Computed values

tetragonal AuPb3 (I-42m, #121) was studied in DFT (PBEsol), where its net moment per formula unit equals 0.00 μB.
monoclinic CoNi3Si4 (Pm, #6) was studied in r2SCAN meta-GGA, where its net moment per formula unit equals 0.00 μB.